DFT results

C6H14ClNO5 (space group P21, #4) by r2SCAN + SOC => r²SCAN bandgap including SOC 6.27 eV
SbH3C2O4F6 (space group Cc) by r2SCAN + SOC => r²SCAN bandgap including SOC 3.84 eV
ZnV2O2F8 (space group P-1) by r2SCAN + SOC => r²SCAN bandgap including SOC 3.55 eV
YTiO3F (space group C2/m, #12) by r2SCAN + SOC => r²SCAN bandgap including SOC 3.97 eV
RbKNaCl3 (space group P21/m) by r2SCAN + SOC => r²SCAN bandgap including SOC 5.33 eV
Cs2SbCl7 (space group Fm-3m, #225) by r2SCAN + SOC => r²SCAN bandgap including SOC 0.86 eV
Ba2Hf3O8 (space group C2/m, #12) by r2SCAN + SOC => r²SCAN bandgap including SOC 4.68 eV
Hf(SeO3)2 (space group R3, #146) by r2SCAN + SOC => r²SCAN bandgap including SOC 4.10 eV
CsPbPS4 (space group Pnma, #62) by r2SCAN + SOC => r²SCAN bandgap including SOC 2.49 eV
LaBi3O4Br4 (space group Amm2) by r2SCAN + SOC => r²SCAN bandgap including SOC 2.22 eV
Rb2AuBrF8 (space group Immm, #71) by r2SCAN + SOC => r²SCAN bandgap including SOC 2.69 eV
Cs2AuBr5 (space group I4mm, #107) by r2SCAN + SOC => r²SCAN bandgap including SOC 0.95 eV
C13H11BrO5 (space group P-1, #2) by r2SCAN + SOC => r²SCAN bandgap including SOC 2.54 eV
BiRhF6 (space group R-3) by r2SCAN + SOC => r²SCAN bandgap including SOC 1.84 eV
BaAtF (space group P4/nmm) by r2SCAN + SOC => r²SCAN bandgap including SOC 3.27 eV
BiPdSbO6 (space group P312, #149) by r2SCAN + SOC => r²SCAN bandgap including SOC 0.93 eV
Cs2CaNb2O7 (space group I4/mmm) by r2SCAN + SOC => r²SCAN bandgap including SOC 1.94 eV
AgScSnSe3 (space group Cmcm, #63) by r2SCAN + SOC => r²SCAN bandgap including SOC 0.93 eV
SbH (space group C2/m) by r2SCAN + SOC => r²SCAN bandgap including SOC 1.23 eV
Ba3Lu2O5S (space group P4/mmm, #123) by r2SCAN + SOC => r²SCAN bandgap including SOC 3.24 eV
C7H6CuIN4 (space group C2) by r2SCAN + SOC => r²SCAN bandgap including SOC 1.63 eV
LiBi2InO6 (space group R3, #146) by r2SCAN + SOC => r²SCAN bandgap including SOC 1.25 eV
IOF3 (space group P212121, #19) by r2SCAN + SOC => r²SCAN bandgap including SOC 3.66 eV
Zn3In2F8 (space group C2/m, #12) by r2SCAN + SOC => r²SCAN bandgap including SOC 2.90 eV
beta-Al2TiO5 by r2SCAN + SOC => r²SCAN bandgap including SOC 3.47 eV
K5O2Br (space group Cmcm, #63) by r2SCAN + SOC => r²SCAN bandgap including SOC 1.22 eV
wurtsalt ZnZrN2 (space group P3m1) by r2SCAN + SOC => r²SCAN bandgap including SOC 2.47 eV
Na2H2P2O7·6H2O (space group C2/c, #15) by r2SCAN + SOC => r²SCAN bandgap including SOC 6.11 eV
SrAlH4I (space group C2/m, #12) by r2SCAN + SOC => r²SCAN bandgap including SOC 3.81 eV
LiNbF6 (space group R-3, #148) by r2SCAN + SOC => r²SCAN bandgap including SOC 6.10 eV
K2CeAs2O6 (space group P-3m1, #164) by r2SCAN + SOC => r²SCAN bandgap including SOC 1.65 eV
Hg2Mo2O7 (space group P-1) by r2SCAN + SOC => r²SCAN bandgap including SOC 2.43 eV